TlPaS3 [R-3] by r2SCAN+rVV10 => electrons per atom (filled shells, Tl 6s) 1.9, band centre from the valence band top (filled shells, Tl 6s) -4.13 eV, electrons per atom (filled shells, Tl 6p) 0.8, electrons per atom (filled shells, Pa 6d) 2.7, electrons per atom (filled shells, Pa 5f) 1.6, band centre from the valence band top (filled shells, Pa 5f) -1.74 eV
Cr<sub>3</sub>PdN [Pm-3m] by OFR2 (remark: the magnetic order is undecided) => largest atomic moment 1.90 μB, magnetisation 0.31 T, size of the spin polarisation at Fermi level 10 %, lead of parallel spins over the best other order -198 meV per magnetic atom
Pd<sub>4</sub>Cu<sub>3</sub>In<sub>2</sub> [C2/m] by r2SCAN => plasma frequency 6.63 eV, rms Fermi velocity 8.83 ×10⁵ m/s, resistivity times mean free path 10.3 ×10⁻¹⁶ Ω m², lowest plasma frequency 5.52 eV, highest plasma frequency 7.39 eV, resistivity times mean free path along best axis 8.94 ×10⁻¹⁶ Ω m²
HfZrO4 [Cmmm], N on O's site, site 4g at 0.3 0 0 by r2SCAN with HSE06 band edges => zero phonon line (electron capture at charge 0) 3.51 eV, mean phonon energy (electron capture at charge 0) 55 meV, emission peak if radiative (electron capture at charge 0) 2.38 eV
Sc<sub>3</sub>Au<sub>4</sub>Ge<sub>2</sub> [P-62m] by r2SCAN => states at Fermi level with spin-orbit coupling 0.36 per eV per atom
PrMgSn [Pnma] by r2SCAN => net moment without 4f moments 0.67 μB per formula unit, magnetisation without 4f moments 0.095 T, spin polarisation at Fermi level percent without 4f moments -26
Pd<sub>3</sub>BiSb [C2/m] by r2SCAN => absorption of a small sphere in water (400 to 700 nm) 20 μm²/μm³, absorption of a small sphere in water (700 to 1350 nm) 4.5 μm²/μm³
YAg<sub>3</sub>Te<sub>3</sub> [R-3] by r2SCAN+rVV10 => rms displacement at 298 K (Ag, c) 0.154 Å, rms displacement at 298 K (Ag, perpendicular to c) 0.178 Å, rms displacement at 298 K (Y, c) 0.134 Å, rms displacement at 298 K (Y, perpendicular to c) 0.122 Å, rms displacement at 298 K (Te, c) 0.125 Å, rms displacement at 298 K (Te, perpendicular to c) 0.123 Å
Rb<sub>2</sub>Cu<sub>2</sub>Cl<sub>5</sub> [Ima2] by r2SCAN+U+rVV10 => formation energy -1.42 eV per atom
ZrPdGe<sub>2</sub> [P4/nmm] by PBEsol => lowest optical phonon at the zone centre (negative if imaginary) 87.67 cm⁻¹, resistivity from phonons at 300 K (in the basal plane) 28.60 μΩ cm, resistivity from phonons at 300 K (along c) 46.04 μΩ cm, electron-phonon coupling constant λ 0.392, electrons' mean free path at 300 K 5.837 nm
CsKZn<sub>2</sub>Cl<sub>6</sub> [C2/c] by r2SCAN+rVV10 => electron density of states mass 0.49 m_e, effective density of conduction states at 300 K 8.7e+18 per cm³, distance to the next conduction band 0.80 eV, hole mass 5.1 m_e, hole density of states mass 3.8 m_e, effective density of valence states at 300 K 1.9e+20 per cm³
Rb<sub>3</sub>BaMg<sub>2</sub>H<sub>9</sub> [P-3m1] by r2SCAN => formation energy -0.33 eV per atom